Simulation summary

Formula	Symmetry	Case	Functional	Volume per atom [Å³/atom]
AuBa2La	Pmmn, #59	-	PET-OMat-S (machine-learned potential)	45.2
HfO8SiTi2	Cmm2, #35	at 6 GPa	r2SCAN+D3(BJ)-ATM	10.0